When Ba2Pd5Ge3 [Ibam] is calculated with r²SCAN, the cell volume V (40 atoms) is 846.0 Å³.

When tetragonal SeTl is calculated with r²SCAN, the volume of the unit cell is 470.0 Å³ and the number of atoms in the cell is 16.

We ran GGA-PBEsol on cubic CSc6Y2 [Fm-3m] and found that its unit cell volume (Z = 4) is 832.0 Å³.

When orthorhombic CuFe2S3 is calculated with r2SCAN+D3 (remark: D3 may have made this false), the volume of the unit cell is 431.5 Å³ and the number of formula units Z is 4.

We ran SevenNet-0 (machine-learned potential) on cubic O7Os2Sc2 [Fd-3m] and found that its volume of the conventional unit cell (Z = 8) is 990.2 Å³.

We ran r²SCAN on hexagonal GaHoMg [P-62m] and found that its unit cell volume is 198.0 Å³, its number of atoms in the cell is 9 and its volume per atom is 22.00 Å³.

When orthorhombic Ag2Cu7 [Immm] is calculated with MACE-MPA-0 (machine-learned potential), the unit cell volume is 242.3 Å³ and the number of atoms in the cell is 18.

We ran optB88-vdW on LuAu2 [I4/mmm] and found that its cell volume V (Z = 2) is 121.0 Å³.

We ran HSE on trigonal AgCl6KRe [P312] and found that its unit cell volume (Z = 1) is 269.1 Å³.

We ran GGA-PBEsol on orthorhombic CaMoO4 [Cmcm] and found that its volume of the conventional unit cell is 347.3 Å³ and its number of atoms in the cell is 24.

We ran LDA on monoclinic ordered GeS0.5Te0.5 [Pm] and found that its cell volume (4 atoms) is 94.38 Å³.

We ran MS2 on rhombohedral CKO3 [R-3c] and found that its unit cell volume (hexagonal axes, Z = 6) is 528.8 Å³.

We ran GGA-PBEsol on orthorhombic O5RuW [Amm2] and found that its unit cell volume (14 atoms) is 178.6 Å³ and its volume per atom is 12.76 Å³.

When hexagonal LaPPd [P63/mmc] is calculated with r²SCAN, the cell volume V is 126.8 Å³ and the number of atoms in the cell is 6.

We ran GGA-PBE on Mg3In [Fm-3m] and found that its unit cell volume is 366.7 Å³, its number of formula units Z is 4 and its volume per atom is 22.92 Å³.

When rhombohedral FeMn3Ta2 [R-3m] is calculated with r²SCAN, the unit cell volume (hexagonal axes) is 244.6 Å³, the number of formula units Z is 3 and the volume per atom is 13.59 Å³.

When monoclinic Na2Mn2C12O12·2H2O [P21/c] is calculated with r²SCAN, the cell volume V is 751.4 Å³ and the number of formula units Z is 2.

We ran GGA-PBEsol on orthorhombic ordered HgS0.4Se0.6 [Imm2] and found that its unit cell volume (20 atoms) is 547.7 Å³ and its volume per atom is 27.38 Å³.

We ran r²SCAN on tetragonal Hf2Rh3Sc [P4/mmm] and found that its volume of the unit cell is 102.5 Å³, its number of formula units Z is 1 and its volume per atom is 17.08 Å³.

We ran PET-OMat-S (machine-learned potential) on rhombohedral N8Sn5Zr [R-3m] and found that its unit-cell volume (hexagonal axes) is 575.5 Å³ and its number of formula units Z is 3.

We ran rigid-ion Morse (force field) on tetragonal ordered Zr0.5Ti0.5O2 [P-4m2] and found that its volume of the unit cell (6 atoms) is 67.71 Å³.

When trigonal O5Ti2Zn2 [P-3m1] is calculated with r2SCAN+U, the unit-cell volume is 984.2 Å³ and the number of atoms in the cell is 72.

When trigonal AlF6LiMg [P-31c] is calculated with r²SCAN, the unit-cell volume (Z = 2) is 172.3 Å³.

When triclinic Br5CaClMn [P1] is calculated with rVV10, the cell volume V is 232.6 Å³ and the number of formula units Z is 1.